First-principles data

Q: What does r²SCAN give for tetragonal MgAu14Ga (space group P4/mmm)?
A: The net magnetic moment is 0.00 μB per formula unit.

Task: estimate the r²SCAN result for Ti2NCl2 MXene.
Answer: net magnetic moment 0.00 μB per formula unit

Task: estimate the r²SCAN result for tetragonal Ti2Mo3Si3 (space group I4/m).
Answer: net magnetic moment 0.00 μB per formula unit

Q: What does r²SCAN+U give for trigonal LiCoRuF6 (space group P-31c)?
A: The net magnetic moment is 4.00 μB per formula unit.

Q: What does r²SCAN give for LaFe6Si6 (space group P6/mmm)?
A: The net magnetic moment is 0.00 μB per formula unit.

Task: estimate the GAM result for trigonal Co2In3 (space group P-3m1) (remark: another spin order may be lower).
Answer: net magnetic moment 1.93 μB per formula unit

Q: What does r²SCAN give for tetragonal Ni2Si (dinickel silicide) (space group I4/mcm)?
A: The net magnetic moment is 0.00 μB per formula unit.

Q: What does r²SCAN+rVV10 give for tetragonal ThRhIn5 (space group P4/mmm)?
A: The net magnetic moment is 0.00 μB per formula unit.

Task: estimate the GGA-PBE result for tetragonal Mo2CrB2 (space group P4/mbm).
Answer: net magnetic moment 0.00 μB per formula unit

Task: estimate the r²SCAN result for trigonal Li2VO2 (space group P-3m1).
Answer: net magnetic moment 0.00 μB per formula unit

Task: estimate the AM05 result for Sr2FeWO6 (space group Fm-3m) (remark: another spin order may be lower).
Answer: net magnetic moment 4.0 μB per formula unit

Task: estimate the GGA-PBE result for orthorhombic YCoH3 (space group Cmcm).
Answer: net magnetic moment 0.00 μB per formula unit